crystal; space group; functional; remark; result; experiment
Ba3Pa2O5N2; I4/mmm; r2SCAN; -; "energy above hull (E_hull) 56 meV atom⁻¹; crystal binding energy relative to isolated atoms 6.44 eV per atom; density 7.32 g cm⁻³; formation energy with SOC -2.902 eV per atom"; -
NaAuC2; P4/mmm; r2SCAN; -; "energy above hull (E_hull) 367 meV atom⁻¹; crystal binding energy relative to isolated atoms 4.74 eV per atom; density 5.60 g cm⁻³; formation energy with SOC 0.191 eV per atom"; -
Ba2InF8; P-1; r2SCAN; -; "energy above hull (E_hull) 70 meV atom⁻¹; crystal binding energy relative to isolated atoms 4.52 eV per atom; density 5.14 g cm⁻³"; -
CsSr2PaO5; Immm; r2SCAN; -; "energy above hull (E_hull) 10 meV atom⁻¹; crystal binding energy relative to isolated atoms 5.94 eV per atom; density 6.07 g cm⁻³; formation energy with SOC -3.190 eV per atom"; -
C9H12ClN3O4; P-1; r²SCAN+rVV10; -; "energy above hull (E_hull) 275 meV atom⁻¹; crystal binding energy relative to isolated atoms 4.64 eV per atom; density 1.68 g cm⁻³"; -
reznitskyite (CaMgVO4F); -; r2SCAN; -; "energy above hull (E_hull) 0.0 meV atom⁻¹; crystal binding energy relative to isolated atoms 5.80 eV per atom; density 3.34 g cm⁻³"; -
Ba2TiS4; I4/mmm; r²SCAN+rVV10; -; "energy above hull (E_hull) 18 meV atom⁻¹; crystal binding energy relative to isolated atoms 5.22 eV per atom; density 4.24 g cm⁻³"; -
La5GaSe8; I-4; r²SCAN+rVV10; -; "energy above hull (E_hull) 37 meV atom⁻¹; crystal binding energy relative to isolated atoms 5.39 eV per atom; density 6.22 g cm⁻³"; -
C4H10INO; P21/c; r²SCAN+rVV10; -; "energy above hull (E_hull) 148 meV atom⁻¹; crystal binding energy relative to isolated atoms 4.02 eV per atom; density 2.13 g cm⁻³; formation energy with SOC -0.291 eV per atom"; -
K3TaPoSe3; R3m; r²SCAN+rVV10; -; "energy above hull (E_hull) 26 meV atom⁻¹; crystal binding energy relative to isolated atoms 3.85 eV per atom; density 4.55 g cm⁻³; formation energy with SOC -1.123 eV per atom"; -
HgVSbCl6; P312; r²SCAN+U+rVV10; -; "energy above hull (E_hull) 150 meV atom⁻¹; density 3.25 g cm⁻³; formation energy with SOC -0.978 eV per atom"; -
Rb3SnCl6; P21/c; r²SCAN+rVV10; -; "energy above hull (E_hull) 88 meV atom⁻¹; crystal binding energy relative to isolated atoms 3.23 eV per atom; density 2.98 g cm⁻³; formation energy with SOC -1.849 eV per atom"; -
KSb2Cl7; P-1; r²SCAN+rVV10; -; "energy above hull (E_hull) 2 meV atom⁻¹; crystal binding energy relative to isolated atoms 2.92 eV per atom; density 3.06 g cm⁻³; formation energy with SOC -1.345 eV per atom"; -
Ca3SbP; C2/m; r²SCAN+rVV10; -; "energy above hull (E_hull) 57 meV atom⁻¹; crystal binding energy relative to isolated atoms 3.83 eV per atom; density 2.98 g cm⁻³; formation energy with SOC -1.230 eV per atom"; -
Rb2Hg2SnTe4; C2/m; r²SCAN+rVV10; -; "energy above hull (E_hull) 28 meV atom⁻¹; crystal binding energy relative to isolated atoms 2.45 eV per atom; density 6.24 g cm⁻³; formation energy with SOC -0.601 eV per atom"; -
GaCr5Se8; C2/m; r2SCAN; -; "energy above hull (E_hull) 69 meV atom⁻¹; crystal binding energy relative to isolated atoms 3.63 eV per atom; density 5.32 g cm⁻³"; -
NaBaScBr6; P-31c; r²SCAN+rVV10; -; "energy above hull (E_hull) 55 meV atom⁻¹; crystal binding energy relative to isolated atoms 3.89 eV per atom; density 3.75 g cm⁻³"; -
TlAlP4O12; C2/m; r2SCAN; -; "energy above hull (E_hull) 0.0 meV atom⁻¹; crystal binding energy relative to isolated atoms 5.36 eV per atom; density 3.52 g cm⁻³; formation energy with SOC -2.388 eV per atom"; -
CuHgPuO5; C2/c; r2SCAN; -; "energy above hull (E_hull) 109 meV atom⁻¹; crystal binding energy relative to isolated atoms 4.26 eV per atom; density 8.11 g cm⁻³; formation energy with SOC -1.588 eV per atom"; -
Tl2SeI2Br4; I4/m; r²SCAN+rVV10; -; "energy above hull (E_hull) 20 meV atom⁻¹; crystal binding energy relative to isolated atoms 2.28 eV per atom; density 5.99 g cm⁻³; formation energy with SOC -0.432 eV per atom"; -
CeSnCl6; P-31c; r²SCAN+rVV10; -; "energy above hull (E_hull) 115 meV atom⁻¹; crystal binding energy relative to isolated atoms 3.82 eV per atom; density 3.38 g cm⁻³; formation energy with SOC -1.860 eV per atom"; -
MgBe2H6; Ibam; r2SCAN; -; "energy above hull (E_hull) 22 meV atom⁻¹; crystal binding energy relative to isolated atoms 2.72 eV per atom; density 0.93 g cm⁻³"; -
Rb6ICl5; C2/m; r²SCAN+rVV10; -; "energy above hull (E_hull) 19 meV atom⁻¹; crystal binding energy relative to isolated atoms 3.25 eV per atom; density 3.03 g cm⁻³; formation energy with SOC -2.165 eV per atom"; -
C14H15FN4O4; P-1; r²SCAN+rVV10; -; "energy above hull (E_hull) 231 meV atom⁻¹; crystal binding energy relative to isolated atoms 4.91 eV per atom; density 1.60 g cm⁻³"; -
K3EuV2O8; P21/m; r2SCAN; -; "energy above hull (E_hull) 0.0 meV atom⁻¹; crystal binding energy relative to isolated atoms 5.31 eV per atom; density 3.79 g cm⁻³"; -
Na3PuBr7; Cm; r²SCAN+rVV10; -; "energy above hull (E_hull) 71 meV atom⁻¹; crystal binding energy relative to isolated atoms 3.22 eV per atom; density 4.14 g cm⁻³; formation energy with SOC -1.640 eV per atom"; -
ordered Ba0.5Sr0.5Sb; P-62m; r²SCAN+rVV10; -; "energy above hull (E_hull) 14 meV atom⁻¹; crystal binding energy relative to isolated atoms 3.63 eV per atom; density 4.86 g cm⁻³; formation energy with SOC -1.192 eV per atom"; -
LiMg14MnO16; Pmmm; r²SCAN+U; -; "energy above hull (E_hull) 14 meV atom⁻¹; density 3.68 g cm⁻³"; -
C6H9Cl3N2O5Sn; P-1; r²SCAN+rVV10; -; "energy above hull (E_hull) 133 meV atom⁻¹; crystal binding energy relative to isolated atoms 4.52 eV per atom; density 2.14 g cm⁻³; formation energy with SOC -0.728 eV per atom"; -
UAuSb2; P4/nmm; r2SCAN; One compound that might be among its lowest competing phases, UAu6 (structure by analogy, space group C2/c, with 14 atoms in its primitive cell), went uncalculated, so the energy above the hull may be too low; energy above hull (E_hull) 0.0 meV atom⁻¹; -
KTh2(PO4)3; C2/c; r2SCAN; -; "energy above hull (E_hull) 0.0 meV atom⁻¹; crystal binding energy relative to isolated atoms 6.31 eV per atom; density 5.40 g cm⁻³; formation energy with SOC -3.142 eV per atom"; KTh2(PO4)3 (monoclinic, Cc): density 5.451 g/cm³ (X-ray diffraction)
NiS6F2; C2/m; r²SCAN+rVV10; -; "energy above hull (E_hull) 212 meV atom⁻¹; crystal binding energy relative to isolated atoms 3.34 eV per atom; density 3.09 g cm⁻³"; -